r²SCAN predicts that the (0 1 0) surface plane of Sc9Te2 (Cmc2_1) (terminated by Sc over 3 Sc) has a workfunction of 3.29 eV.